Computed values

[r2SCAN] Ga4AgPt3Y2 [No. 115]: elastic constant (C11) = 153 GPa, elastic constant (C12) = 106 GPa, elastic constant (C13) = 117 GPa, elastic constant (C33) = 174 GPa, elastic constant (C44) = 39.2 GPa, elastic constant (C66) = 26.2 GPa